DFT results

SrBi2O4 (I41) by DFT (r2SCAN) => mean electron effective mass 0.88 electron masses
α-cristobalite gallium(III) phosphate by DFT (r2SCAN) => mean electron effective mass 0.53 electron masses
As<sub>2</sub>CuHg<sub>2</sub>O<sub>8</sub> (P-1, No. 2) by DFT (r2SCAN) (remark: doubtful: two programs disagree under PBEsol) => mean electron effective mass 0.55 electron masses
Al<sub>2</sub>O<sub>11</sub>Sn<sub>4</sub> (P-1, No. 2) by SCAN+rVV10 => mean electron effective mass 0.30 electron masses
Mg<sub>2</sub>NpRb<sub>3</sub>S<sub>6</sub> (C2/m, No. 12) by r2SCAN+rVV10 => mean electron effective mass 7.40 electron masses
AlCs<sub>2</sub>ScTe<sub>4</sub> (C2, No. 5) by hybrid DFT (HSE06) => mean electron effective mass 1.07 electron masses
K2SnF6 (Fm-3m) by DFT (PBEsol) => mean electron effective mass 0.71 electron masses
YbAtF (P4/nmm) by r2SCAN+rVV10 => mean electron effective mass 0.22 electron masses
Br<sub>6</sub>C<sub>2</sub>CaO<sub>6</sub>S<sub>2</sub> (R-3, No. 148) by SOGGA => mean electron effective mass 1.11 electron masses
B<sub>2</sub>F<sub>8</sub>InNa (P-3, No. 147) by DFT (r2SCAN) => mean electron effective mass 1.00 electron masses
LiAg2InCl6 (R3) by r2SCAN-L => mean electron effective mass 0.45 electron masses
hafnium(IV) sulfide (R-3m, No. 166) by r2SCAN+rVV10 => mean electron effective mass 0.58 electron masses
triclinic Bi$_2$AlSe$_2$BrCl$_4$ (P$\bar{1}$) by r2SCAN+rVV10 => mean electron effective mass 0.28 electron masses
CuF<sub>6</sub>Pt (P-1, No. 2) by hybrid DFT (HSE06) (remark: doubtful) => mean electron effective mass 2.49 electron masses
Sc<sub>2</sub>SnTe<sub>4</sub> (R-3m, No. 166) by MGGAC => mean electron effective mass 1.04 electron masses
B<sub>2</sub>CdO<sub>6</sub>Si (R-3, No. 148) by TASK => mean electron effective mass 0.63 electron masses